1. ZnSr₂O₃ in Pnma, evaluated at temperature T = 600 K: r²SCAN lattice thermal conductivity 2.2 W/(m K), isotopically pure lattice thermal conductivity 2.2 W/(m K), lattice thermal conductivity in 100 nm grains 1.9 W/(m K), lattice thermal diffusivity 0.80 mm²/s, isochoric heat capacity 2.73 MJ/(m³ K), heat capacity weighted anharmonic linewidth percent of frequency 5.6
2. RuTi₂Si₂, (100)-oriented film, thickness ≈ 9 Å, indices referred to the ordered cell, V substituted for the outermost Ti: GGA-PBEsol work function 4.67 eV
3. TlNaCO₃ in C2/m: r2SCAN with spin–orbit coupling valence spin splitting 0.00 meV, valence spin splitting coefficient α 0.00 eV Å, conduction spin splitting 0.00 meV, conduction spin splitting coefficient α 0.00 eV Å
4. Hf in P63/mmc: r²SCAN mean Bader charge (Hf) 0.00 e
5. Mg₆YCa₂ in P6/mmm: r²SCAN width of hyperbolic range 0.00 eV, mean interband ε2 from 800 to 2500 nm 34
6. SnGaPt₆Ba₂ in C2/m: r²SCAN permittivity at 633 nm (ε1) 2.6, permittivity at 633 nm (ε2) 20
7. Ba2RhNbO6 in Fm-3m: r²SCAN rms displacement along one axis at 298 K (Ba) 0.072 Å, rms displacement along one axis at 298 K (Rh) 0.048 Å, rms displacement along one axis at 298 K (Nb) 0.053 Å, rms displacement along one axis at 298 K (O) 0.076 Å
8. Fe₄MoMg in F4̄3m: r²SCAN elastic constant (C11) 232 GPa, elastic constant (C12) 90.9 GPa, elastic constant (C44) 105 GPa
9. AgRh₅Ca₂B₂ in P4/mbm: r²SCAN states at the Fermi level 0.40 per eV per atom
10. α-quartz SiO₂, carbon-vacancy pair (CO–VO): r²SCAN (remark: C_O–v_O(+1) has rearranged away from the named sites) binding energy (positive if they attract) (C_O(+1) + v_O(0) → C_O–v_O(+1)) 3.18 eV
11. MnVN in P4/nmm: r²SCAN net moment 0.00 μB/atom
12. Fm3̄m Pt(111)/R3̄c AlF₃(011̄2) interface, fit 4: r2SCAN+rVV10 (remark: this method failed a lab check: work of separation) work of separation 0.360 J/m²
13. C₉H₉Cl₂NO in P1̄: r2SCAN+rVV10 energy of formation -0.14 eV/atom
14. Si₂CN₄ in Aea2, titanium interstitial defect (Tiᵢ), at the chemical potentials of the host's decomposition phases: r2SCAN with HSE06 band edges formation energy with Fermi level at valence band top (charge -2) 12.67 eV, formation energy with Fermi level at valence band top (charge -3) 18.65 eV, formation energy with Fermi level at valence band top (charge -4) 25.03 eV
15. C₆H₇IO₃ in P2₁: r2SCAN+rVV10 field gradient Vzz (I) 109 ×10²¹ V/m², field gradient's asymmetry (I) 0.19, quadrupole coupling size (I) 1808 MHz, highest NQR line (I) 539 MHz
16. AgLa₃SiS₇ in P6₃: r²SCAN highest polar longitudinal frequency 560 cm-1
17. AuYS₂ in R3̄m, sulfur-site fluorine (FS), at the chemical potential limit most favorable to the defect: r2SCAN+rVV10 with HSE06 band edges formation energy with Fermi level at valence band top (charge +1) 0.72 eV, formation energy with Fermi level at valence band top (charge -1) 4.25 eV
18. TiNb3Ga2C2 in P3m1: r²SCAN field gradient Vzz (Ti) 1.68 ×10²¹ V/m², field gradient's asymmetry (Ti) 0.00, quadrupole coupling size (Ti) 10.0 MHz, highest NQR line (Ti) 2.15 MHz
19. FeMg₃₀CaO₃₂ in P4/mmm: r2SCAN+U field gradient Vzz (Ca) 0.35 ×10²¹ V/m², field gradient's asymmetry (Ca) 0.00, quadrupole coupling size (Ca) 0.346 MHz, highest NQR line (Ca) 0.074 MHz, field gradient Vzz (Fe) 12.9 ×10²¹ V/m², field gradient's asymmetry (Fe) 0.00
20. AlZnPdHf in F4̄3m: r²SCAN unscreened plasma energy of free electrons 5.40 eV, lowest plasmon 13.90 eV, interband onset 0.75 eV, plasmonic quality −ε1/ε2 at 633 nm 0.21, sunlight absorbed by an opaque piece 46 %, daylight through a 10 nm film 34 %
21. Ir₃Tb₂Ge₅ in Ibam: r²SCAN states at Fermi level with spin-orbit coupling 0.33 per eV per atom
22. Li₂SbF₅ in Cm: HSE06 calculated least direct gap 6.80 eV
23. MnCa₃O₄ in Pmmm: r2SCAN+U mean Bader charge (Ca) 1.52 e, mean Bader charge (Mn) 1.45 e, mean Bader charge (O) -1.50 e
24. Si₂BP (101) surface in I4̄2d: r²SCAN surface energy 1.81 J/m2